At the EAM (force field) level, Ag<sub>2</sub>AuZr in No. 119 (remark: doubtful: it relaxed to a cell whose proportions differ from the given one's by over 8%) shows a unit cell volume of 148.8 Å³ and a number of atoms in the cell of 8.
At the LDA level, ScKO<sub>2</sub> in No. 166 shows a unit cell volume (hexagonal axes) of 155.1 Å³ and a number of atoms in the cell of 12.
According to r²SCAN, TaScP<sub>2</sub> in No. 123 has a unit cell volume (4 atoms) of 67.83 Å³.
According to r²SCAN, RuMoTi<sub>2</sub>N<sub>2</sub> in No. 44 has a unit cell volume (Z = 2) of 141.9 Å³ and a volume per atom of 11.82 Å³.
According to r²SCAN, AuAsO<sub>2</sub> in No. 11 (remark: doubtful: it relaxed to a cell whose proportions differ from the given one's by over 8%) has a volume of the unit cell of 125.0 Å³ and a number of atoms in the cell of 8.
At the rSCAN level, zinc-blende MgSe in F-43m shows a cell volume of 209.1 Å³, a number of atoms in the cell of 8 and a volume per atom of 26.14 Å³.
At the PBEsol level, magnesium aluminum oxide in No. 74 shows a unit cell volume of 261.5 Å³ and a number of atoms in the cell of 28.
At the LDA level, vacancy-ordered double perovskite rubidium hexachlorotitanate in No. 225 shows a unit cell volume of 871.3 Å³ and a number of formula units Z of 4.
According to PBEsol, PtCoSi in No. 216 has a unit cell volume of 162.0 Å³, a number of atoms in the cell of 12 and a volume per atom of 13.50 Å³.
At the r²SCAN level, potassium plumbate in No. 36 shows a unit cell volume (24 atoms) of 444.7 Å³.
At the PET-OMAD-S+D3(BJ) (machine-learned potential) level, bismuth selenochloride in No. 186 shows a unit cell volume of 164.5 Å³, a number of atoms in the cell of 6 and a volume per atom of 27.42 Å³.
At the PET-OMat-S (machine-learned potential) level, MnRbS<sub>2</sub> in No. 119 (remark: not the ground state) shows a cell volume (8 atoms) of 200.8 Å³ and a volume per atom of 25.11 Å³.
According to PBEsol, AgBSn in No. 194 has a unit cell volume (Z = 2) of 104.6 Å³.
At the rVV10+U level, Al<sub>2</sub>Au<sub>2</sub>SSe<sub>3</sub> in No. 5 shows a unit cell volume of 384.6 Å³ and a number of formula units Z of 2.
At the r²SCAN+rVV10 level, Sc<sub>21</sub>KTe<sub>32</sub> in No. 10 shows a unit cell volume of 1630 Å³, a number of atoms in the cell of 54 and a volume per atom of 30.18 Å³.
According to PET-OMAD-S (machine-learned potential), Mg5HgS2Se2Te2 in P1 has a conventional cell volume of 328.4 Å³ and a number of formula units Z of 1.
At the SCAN level, NiTa in No. 129 shows a unit cell volume (4 atoms) of 55.96 Å³.
According to PET-OMat-S (machine-learned potential), CsNaZn2P2 in P-3m1 has a unit cell volume of 147.9 Å³ and a number of formula units Z of 1.
According to PBEsol, MgZnS2 in Pmn21 has a cell volume V of 172.8 Å³ and a number of formula units Z of 2.
At the PET-OMAD-S+D3(BJ) (machine-learned potential) level, aluminium chloride in No. 148 shows a cell volume (hexagonal axes, Z = 6) of 506.9 Å³ and a volume per atom of 21.12 Å³.
According to SCAN, Ba2LuBiO6 in R-3 has a cell volume V (hexagonal axes, Z = 3) of 464.6 Å³.
At the PET-MAD-S 1.6 (machine-learned potential) level, PtLa<sub>4</sub>SeTe<sub>2</sub> in No. 74 shows a cell volume (Z = 4) of 1002 Å³ and a volume per atom of 31.31 Å³.
At the PET-MAD-S 1.6 (machine-learned potential) level, PbSi<sub>9</sub> in No. 160 shows a conventional cell volume (hexagonal axes) of 656.6 Å³ and a number of formula units Z of 3.
According to r²SCAN, CaNaSi<sub>2</sub> in No. 63 has a volume of the conventional unit cell (Z = 4) of 383.8 Å³.